Crystal	Space group	Functional	Volume [Å³ per atom]
Sr2SnGe	P21/m	r2SCAN	32